Computed values

Within r2SCAN+U, F7 Li4 Ti1 in Imm2 is found to have a number of electrons in occupied 3d states per Ti atom of 1.9, a DOS-weighted average of E − E_VBM over occupied Ti 3d states of -3.57 eV, a number of electrons in occupied 2p states per F atom of 5.7 and a DOS-weighted average of E − E_VBM over occupied F 2p states of -5.58 eV.

Within r2SCAN+rVV10, Cl5 In1 Sn1 Zn1 in C2/c is found to have an E_form of -1.2 eV per atom.